We ran DFT (PBEsol) on monoclinic Co₂Pt₃Ni [C2/m] and found that its unit cell volume is 156.5 Å³ and its number of atoms in the cell is 12.

When trigonal AuBiTe₂ [P3m1] is calculated with DFT-LDA, the volume of the unit cell (Z = 1) is 141.4 Å³ and the volume per atom is 35.35 Å³.

We ran r2SCAN meta-GGA on tetragonal Cd₇STe₆ [I4̄m2] and found that its cell volume V is 943.2 Å³, its number of atoms in the cell is 28 and its volume per atom is 33.69 Å³.

We ran r2SCAN+rVV10 on Rb2WO4 [C2/m] and found that its conventional cell volume (28 atoms) is 553.3 Å³.

When CoRhAl2 [Fm-3m] is calculated with r2SCAN meta-GGA, the volume of the conventional unit cell is 199.4 Å³ and the number of formula units Z is 4.

We ran r2SCAN+rVV10 on Sc3GaO6 [R-3] and found that its volume of the conventional unit cell (hexagonal axes, 60 atoms) is 677.4 Å³.

We ran r2SCAN meta-GGA on monoclinic PbSn₂ZnSe₂S₂ [Cm] and found that its cell volume V (16 atoms) is 435.7 Å³.

We ran MACE-MPA-0 (machine-learned potential) on monoclinic Y₃Cu₂Zn₄ [C2/m] and found that its volume of the unit cell is 357.8 Å³, its number of formula units Z is 2 and its volume per atom is 19.88 Å³.

We ran PET-OMAD-S+D3(BJ) (machine-learned potential) on GaAl2P3 [P3m1] and found that its unit-cell volume (Z = 1) is 119.0 Å³.

We ran PBE+U on monoclinic CrMn₂PO₇ [Cm] and found that its unit cell volume (22 atoms) is 263.6 Å³.

We ran BLYP on cubic RuO₂ (ruthenium oxide) [Pa3̄] and found that its unit cell volume is 120.4 Å³ and its number of formula units Z is 4.

We ran DFT-LDA on tetragonal Hg₂SnSe₂Te [I4/mmm] and found that its unit cell volume is 297.9 Å³ and its number of formula units Z is 2.